orthorhombic Fe-Co compound Fe7Co (Pmmm) was studied in DFT (r2SCAN), where its ΔE_hull equals 3 meV per atom, its cohesive energy (E_coh) equals 4.74 eV/atom, its electronic DOS g(E_F) equals 0.60 per eV per atom, its Sommerfeld constant without mass enhancement equals 11.28 mJ/(mol K²) and its ρ_calc equals 8.05 g/cc.
monoclinic W-Ag-Ni compound WAg2Ni2 (C2/m) (-1% (001) biaxial strain) was studied in PBEsol+DMFT, where its electronic specific heat coefficient equals 2.660 mJ/(mol K²).
Within r2SCAN+rVV10, quasi-harmonic to first order, at constant pressure, with the electrons' part, if any, Sr8CoBi3N3 (P4/mmm) is found to have a C_p(300 K) from r2SCAN of 356 J/(mol K).
Within DFT (r2SCAN), orthorhombic Zr-Sn compound Zr2Sn (Pnma) is found to have a ΔE_hull of 35 meV per atom, a cohesive energy (E_coh) of 5.41 eV/atom, an electronic DOS g(E_F) of 0.78 per eV per atom, a Sommerfeld constant without mass enhancement of 5.49 mJ/(mol K²), a ρ_calc of 7.46 g/cc and a heat of formation with spin-orbit effects included of -0.529 eV/atom.
tetragonal In4GeSb2Te (I-42m) was studied in r2SCAN+rVV10, harmonic, where its maximum phonon energy ħω_max (r²SCAN) equals 236 cm⁻¹, its harmonic vibrational entropy at 298 K from r2SCAN equals 348.0 J/(mol K), its phonon ω_min (r2SCAN, negative if imaginary, else 0) equals 0 cm⁻¹, its r2SCAN rms vibrational amplitude of Te per Cartesian direction at 0 K equals 0.041 Å, its average vibrational frequency of Te (r2SCAN) equals 101 cm⁻¹ and its Te-sublattice mean force constant at the r2SCAN level equals 87 N/m.
Ti3Se (I-4) was studied in DFT (r2SCAN), where its ΔE_hull equals 0.0 meV per atom, its cohesive energy (E_coh) equals 4.85 eV/atom, its electronic DOS g(E_F) equals 0.77 per eV per atom, its Sommerfeld constant without mass enhancement equals 7.24 mJ/(mol K²) and its ρ_calc equals 5.69 g/cc.
YHfPd4Al2 (P-6m2) was studied in DFT (r2SCAN), where its ΔE_hull equals 11 meV per atom, its cohesive energy (E_coh) equals 5.15 eV/atom, its electronic DOS g(E_F) equals 0.59 per eV per atom, its Sommerfeld constant without mass enhancement equals 11.20 mJ/(mol K²), its ρ_calc equals 8.72 g/cc and its heat of formation with spin-orbit effects included equals -0.889 eV/atom.
tetragonal Mg-Zr-Bi compound MgZrBi2 (P4/mmm) was studied in r2SCAN+rVV10, where its ΔE_hull equals 132 meV per atom, its cohesive energy (E_coh) equals 3.49 eV/atom, its electronic DOS g(E_F) equals 0.50 per eV per atom, its Sommerfeld constant without mass enhancement equals 4.68 mJ/(mol K²), its ρ_calc equals 8.93 g/cc and its heat of formation with spin-orbit effects included equals -0.233 eV/atom.